{"formula": "rhombohedral strontium mercury oxide (SrHgO2)", "sg": "#166", "xc": "GGA-PBEsol", "conventional cell volume (hexagonal axes) [Å³]": 240.9, "number of atoms in the cell": 12}
{"formula": "Cu5Sn2S7", "sg": "Cc", "xc": "r²SCAN", "cell volume V [Å³]": 1093, "number of atoms in the cell": 56}
{"formula": "HfTaN3", "sg": "Ibca", "xc": "r²SCAN", "volume of the conventional unit cell (80 atoms) [Å³]": 969.6}
{"formula": "trigonal Tl6Ba6Hf4IrTa7O36", "sg": "#156", "xc": "r²SCAN", "volume of the conventional unit cell (60 atoms) [Å³]": 823.8}
{"formula": "orthorhombic intermetallic AgIn", "sg": "#63", "xc": "HSE", "cell volume V [Å³]": 169.3, "number of atoms in the cell": 8}
{"formula": "rhombohedral Hg5Se2Te3", "sg": "#160", "xc": "r²SCAN", "cell volume (hexagonal axes, 30 atoms) [Å³]": 992.2}
{"formula": "trigonal W2SnS4Se2", "sg": "#156", "xc": "r2SCAN+rVV10", "conventional cell volume [Å³]": 183.9, "number of atoms in the cell": 9}
{"formula": "Y7Cu16TaO32", "sg": "C2", "xc": "r2SCAN+U", "unit cell volume [Å³]": 1201, "number of atoms in the cell": 112}